Formula  Space group  Method  Result
Sc3SnO  Pm-3m  HSE12s  unit cell volume (5 atoms) 86.84 Å³
chalcopyrite cadmium germanium arsenide  -  MACE-MPA-0 (machine-learned potential)  volume of the conventional unit cell 421.3 Å³; number of formula units Z 4; volume per atom 26.33 Å³
BaSr3Sn2S8  C2, monoclinic  HISS  unit cell volume (28 atoms) 795.2 Å³
titanium nitride  -  GFN1-xTB (tight binding)  unit cell volume 73.40 Å³; number of formula units Z 4; volume per atom 9.175 Å³